Computed values

| Crystal | Space group | Theory | Result |
|---|---|---|---|
| SnHf<sub>2</sub>O<sub>5</sub> | P-1 | r²SCAN+rVV10 | conventional cell volume (Z = 4) 425.0 Å³ |
| Ga<sub>2</sub>Co<sub>3</sub>Mn | P-3m1 | MACE-MPA-0 (machine-learned potential) | conventional cell volume 143.0 Å³; number of formula units Z 2 |